First-principles data

Ba₂MnTiO₆ (Fm3̄m, #225) / r²SCAN+U / total magnetic moment per formula unit: 0.00 μB
BaOs₂O₆ (P3̄1m, #162) / HSE / total magnetic moment per formula unit: 0.00 μB
Sc₂CCl₂ (R3m, #160) / r²SCAN+rVV10 / total magnetic moment per formula unit: 0.00 μB
Ba₂Ge₂Bi (Fmmm, #69) / r²SCAN / total magnetic moment per formula unit: 0.00 μB
Nd3B2N4 (Immm) / GGA-PBEsol (remark: 4f moments left out) / total magnetic moment per formula unit: 0.00 μB
Co₃PtCu (R3m, #160) / r²SCAN (remark: another spin order may be lower) / total magnetic moment per formula unit: 5.75 μB
Zr₂CuSi₄ (Cmcm, #63) / r²SCAN / total magnetic moment per formula unit: 0.00 μB
HgIn₂GeTe₄ (I4̄2m, #121) / r²SCAN+rVV10 / total magnetic moment per formula unit: 0.00 μB
CsLaTe₂ (R3̄m, #166) / r²SCAN+rVV10 / total magnetic moment per formula unit: 0.00 μB
Ba₂FeAl₃O₈ (P3, #143) / r²SCAN+U (remark: the magnetic order is undecided) / total magnetic moment per formula unit: 5.00 μB
TiAu₃Zn (C2/m, #12) / r²SCAN / total magnetic moment per formula unit: 1.32 μB
NaScMn₂O₄ (P4/nmm, #129) / r²SCAN / total magnetic moment per formula unit: 0.00 μB
Cs₂PdPt₂Se₄ (Fmmm, #69) / r²SCAN+rVV10 / total magnetic moment per formula unit: 0.00 μB
TiVPtSe6 (Cm) / HSE06+D3(BJ) (remark: doubtful: the run may have ended in a false, metastable or unconverged electronic or spin state; another spin order may be lower) / total magnetic moment per formula unit: 1.10 μB
P4O7 (P21/c) / r²SCAN+rVV10 / total magnetic moment per formula unit: 0.00 μB
MgRhB (F4̄3m, #216) / r²SCAN / total magnetic moment per formula unit: 0.00 μB
MnCuAu (Pnma, #62) / r²SCAN / total magnetic moment per formula unit: 4.1 μB
Co₃In₂Sn (P6/mmm, #191) / GGA-PBEsol (remark: the magnetic order is undecided) / total magnetic moment per formula unit: 1.63 μB
Be₄AlC₂HS (P6₃mc, #186) / r²SCAN / total magnetic moment per formula unit: 0.00 μB
MnV₃P₂ (I4mm, #107) / HSE (remark: another spin order may be lower) / total magnetic moment per formula unit: 5.10 μB
NaLi₂In₃Se₃S₃ (Cm, #8) / r²SCAN+rVV10 / total magnetic moment per formula unit: 0.00 μB
TiGa₂ (I4₁/amd, #141) / r²SCAN / total magnetic moment per formula unit: 0.00 μB
A15 Nb₃Pb (Pm3̄n, #223) / r²SCAN / total magnetic moment per formula unit: 0.00 μB
PbCuV₂O₈ (C2/m, #12) / r²SCAN+U / total magnetic moment per formula unit: 0.00 μB